{"formula": "bridgmanite (magnesium metasilicate)", "sg": "No. 62", "case": "Mg monovacancy (V_Mg), under the most favorable growth conditions for the defect", "xc": "r²SCAN with HSE06 band edges", "remark": "further charges may be stable", "defect formation enthalpy with the Fermi energy at midgap [eV]": -1.16}
{"formula": "Sr2InTaO6", "sg": "I4/m", "case": "Sr vacancy, in the growth that favours it most", "xc": "r²SCAN with HSE06 band edges", "remark": "The perfect crystal gains by a distortion that a defect or a carrier set off in another calculation, so it is probably unstable at 0 K, and these numbers are for the undistorted form", "defect formation enthalpy with the Fermi energy at midgap [eV]": 0.03}
{"formula": "AsCd2Cl2", "sg": "No. 14", "case": "Cl monovacancy (V_Cl), crystallographic site 4e at (0.42, 0.2, 0.92), synthesis conditions most favoring the defect", "xc": "r²SCAN+rVV10 with HSE06 band edges", "defect formation enthalpy with the Fermi energy at midgap [eV]": 0.96}
{"formula": "Hf2N2Se", "sg": "No. 194", "case": "Tb at the Hf position (Tb_Hf), under the most favorable growth conditions for the defect", "xc": "r²SCAN with HSE06 band edges", "defect formation enthalpy with the Fermi energy at midgap [eV]": 0.73}
{"formula": "α-zinc metaphosphate", "case": "Zn monovacancy (V_Zn), under the most favorable growth conditions for the defect", "xc": "r²SCAN with HSE06 band edges", "defect formation enthalpy with the Fermi energy at midgap [eV]": 0.65}
{"formula": "CdCsErTe3", "sg": "No. 63", "case": "H interstitial (H_i), under the most favorable growth conditions for the defect", "xc": "r²SCAN+rVV10 with HSE06 band edges", "remark": "further charges may be stable", "defect formation enthalpy with the Fermi energy at midgap [eV]": 1.82}
{"formula": "orthorhombic strontium bismuth niobate", "case": "Sn at the Bi position (Sn_Bi), under the most favorable growth conditions for the defect", "xc": "r²SCAN with HSE06 band edges", "defect formation enthalpy with the Fermi energy at midgap [eV]": 0.91}
{"formula": "alpha-tin monoxide", "case": "interstitial Sn (Sn_i), under the most favorable growth conditions for the defect", "xc": "r²SCAN+rVV10 with HSE06 band edges", "remark": "further charges may be stable", "defect formation enthalpy with the Fermi energy at midgap [eV]": 4.36}